DFT results

[r2SCAN+rVV10] KBa4Bi3O (No. 140): magnetic moment = 0.00 μB/atom